Computed values

r2SCAN+U run on tavorite-type LiCo(SO₄)F finished: isochoric heat capacity (50 K) = 20.8 J/(mol K), isochoric heat capacity (100 K) = 58.4 J/(mol K), isochoric heat capacity (200 K) = 108.8 J/(mol K), isochoric heat capacity (298 K) = 136.8 J/(mol K), isochoric heat capacity (600 K) = 175.2 J/(mol K), isochoric heat capacity (1000 K) = 189.6 J/(mol K)
r²SCAN run on Ba₂CuWO₆ (I4/mmm, #139) finished: isochoric heat capacity (50 K) = 46 J/(mol K), isochoric heat capacity (100 K) = 104 J/(mol K), isochoric heat capacity (200 K) = 171 J/(mol K), isochoric heat capacity (298 K) = 203 J/(mol K), isochoric heat capacity (600 K) = 235 J/(mol K), isochoric heat capacity (1000 K) = 244 J/(mol K)
r2SCAN+U run on Ca₅FeO₆ (C2/m, #12) finished: isochoric heat capacity (50 K) = 24 J/(mol K), isochoric heat capacity (100 K) = 101 J/(mol K), isochoric heat capacity (200 K) = 208 J/(mol K), isochoric heat capacity (298 K) = 251 J/(mol K), isochoric heat capacity (600 K) = 286 J/(mol K), isochoric heat capacity (1000 K) = 294 J/(mol K)
r²SCAN run on YScCTe (P6₃mc, #186) finished: energy above hull = 63 meV/atom, cohesive energy = 5.54 eV/atom, states at Fermi level = 0.14 per eV per atom, unenhanced Sommerfeld coefficient = 1.36 mJ/(mol K²), density = 5.58 g/cm³, formation energy with spin-orbit coupling = -1.030 eV/atom
r²SCAN run on V₂O₃(SeO₄)₂ (C2/c, #15) finished: vibrational entropy (50 K) = 20 J/(mol K), vibrational entropy (100 K) = 70 J/(mol K), vibrational entropy (200 K) = 180 J/(mol K), vibrational entropy (298 K) = 274 J/(mol K), vibrational entropy (600 K) = 486 J/(mol K), vibrational entropy (1000 K) = 664 J/(mol K)
r²SCAN run on TeO3 (R-3c) finished: entropy at 298.15 K = 61.28 J/(mol K); vs measured: standard entropy = 63.48 J/(mol K) (298 K)
r²SCAN run on NiRhPd₁₄ (Amm2, #38) finished: energy above hull = 34 meV/atom, cohesive energy = 4.19 eV/atom, states at Fermi level = 1.06 per eV per atom, unenhanced Sommerfeld coefficient = 39.8 mJ/(mol K²), density = 11.62 g/cm³
r²SCAN run on Sc3MnPd12 (P4/mmm) finished: energy above hull = 6 meV/atom, cohesive energy = 4.77 eV/atom, states at Fermi level = 0.71 per eV per atom, unenhanced Sommerfeld coefficient = 26.9 mJ/(mol K²), density = 9.83 g/cm³
r²SCAN run on ScCo₃C (Pm-3m, #221) finished: energy above hull = 84 meV/atom, cohesive energy = 5.34 eV/atom, states at Fermi level = 0.45 per eV per atom, unenhanced Sommerfeld coefficient = 5.30 mJ/(mol K²), density = 6.90 g/cm³
r2SCAN+rVV10 run on WCl6 (P-3m1) finished: isochoric heat capacity (50 K) = 58.1 J/(mol K), isochoric heat capacity (100 K) = 102.9 J/(mol K), isochoric heat capacity (200 K) = 145.6 J/(mol K), isochoric heat capacity (298 K) = 159.6 J/(mol K), isochoric heat capacity (600 K) = 170.8 J/(mol K), isochoric heat capacity (1000 K) = 172.9 J/(mol K); vs measured: WCl6 (R-3): heat capacity = 175.4 J/(mol K) (298 K)
r2SCAN+rVV10 run on Ba₂MnInTe₅ (Cmc2₁, #36) finished: energy above hull = 71 meV/atom, cohesive energy = 3.71 eV/atom, states at Fermi level = 0.26 per eV per atom, unenhanced Sommerfeld coefficient = 5.49 mJ/(mol K²), density = 5.70 g/cm³, formation energy with spin-orbit coupling = -1.144 eV/atom
r²SCAN run on Zr₂Ir₂Zn (Immm, #71) finished: energy above hull = 81 meV/atom, cohesive energy = 6.21 eV/atom, states at Fermi level = 0.84 per eV per atom, unenhanced Sommerfeld coefficient = 9.90 mJ/(mol K²), density = 11.75 g/cm³, formation energy with spin-orbit coupling = -0.793 eV/atom